Calculated properties

* IrNiCu3Al5 (P4mm): DFT-HSE06 cell volume 129.2 Å³, number of formula units Z 1
* BaAuSn3 (I4mm): DFT-PBEsol cell volume V (10 atoms) 277.5 Å³